At the vdW-DF-C09 level, HfTi3MoC5 (R3m) shows a unit cell volume (hexagonal axes, 30 atoms) of 314.6 Å³.

According to r²SCAN+D4, Ge2O3Cl2 (Ccc2) has a unit cell volume of 622.4 Å³ and a number of atoms in the cell of 28.

At the PBEsol+D3(BJ) level, ordered Cd0.5Hg0.5Se0.75Te0.25 (Pm) shows a unit cell volume of 231.3 Å³, a number of atoms in the cell of 8 and a volume per atom of 28.92 Å³.

At the r²SCAN+rVV10 level, RuAgSb6 (C2/m) shows a unit cell volume (Z = 4) of 850.9 Å³ and a volume per atom of 26.59 Å³.

According to MACE-MPA-0+D3(BJ) (machine-learned potential), rock-salt ZnO (Fm-3m) has a unit cell volume (Z = 4) of 79.61 Å³ and a volume per atom of 9.952 Å³.

According to r2SCAN meta-GGA, K3NaO2 (P-4m2) has a unit cell volume of 118.6 Å³ and a number of formula units Z of 1.

According to PET-OMat-S (machine-learned potential), VWMoPd (I4mm) has a unit cell volume of 486.8 Å³, a number of atoms in the cell of 32 and a volume per atom of 15.21 Å³.

According to DFT (PBEsol), Ca2NiGe2 (C2/m) has a unit cell volume of 403.3 Å³ and a number of formula units Z of 4.

According to HSE12+SOC, YTaN2O (Pmc21) has a unit cell volume of 129.0 Å³ and a number of formula units Z of 2.

At the MACE-MPA-0 (machine-learned potential) level, Au2PdIn3Sn6 (Cm) shows a unit cell volume of 634.1 Å³ and a number of atoms in the cell of 24.

At the DFT (PBEsol) level, AgInS2 (silver indium sulfide) (Ama2) shows a unit cell volume of 766.5 Å³ and a number of formula units Z of 8.

According to rVV10, CsCdAuS2 (Cmme) has a unit cell volume of 574.2 Å³ and a number of atoms in the cell of 20.

At the r2SCAN meta-GGA level, AgIn2AsSe2 (I-4m2) shows a unit cell volume of 339.0 Å³ and a number of atoms in the cell of 12.

According to DFT (PBEsol), MgScTi (P3m1) has a unit cell volume of 61.68 Å³ and a number of atoms in the cell of 3.

At the PET-OMat-S (machine-learned potential) level, H4MnO2Cl2 (C2/m) (remark: doubtful: it relaxed to a cell whose proportions differ from the given one's by over 8%) shows a unit cell volume of 265.8 Å³ and a number of formula units Z of 2.

At the MS1 level, AuInTe2 (I-42d) shows a unit cell volume (Z = 4) of 523.4 Å³ and a volume per atom of 32.72 Å³.

According to HSE06 hybrid DFT, Sc3Ir3Rh3AlGa2 (Imm2) has a unit cell volume of 355.3 Å³ and a number of formula units Z of 2.

According to HSE12, WCo2Zn (P4/mmm) has a unit cell volume of 48.11 Å³ and a number of atoms in the cell of 4.

At the r²SCAN+rVV10 level, graphite (C) (P63/mmc) shows a unit cell volume (4 atoms) of 34.77 Å³.

According to DFT (PBEsol), CsMgZnBO3Br2 (R3) has a unit cell volume (hexagonal axes, 27 atoms) of 669.8 Å³.

According to MS-B86bl, PtIn2 (Fm-3m) has a unit cell volume (Z = 4) of 262.0 Å³.

According to DFT (PBEsol), ordered Mg0.5Zn0.5S0.75Se0.25 (Cmm2) has a unit cell volume of 346.4 Å³, a number of atoms in the cell of 16 and a volume per atom of 21.65 Å³.

According to r2SCAN meta-GGA, SrNi4Sn2 (I4/mcm) has a unit cell volume of 474.3 Å³ and a number of atoms in the cell of 28.

According to r²SCAN+rVV10, AgMoPO4F2 (P-1) has a unit cell volume (72 atoms) of 944.6 Å³ and a volume per atom of 13.12 Å³.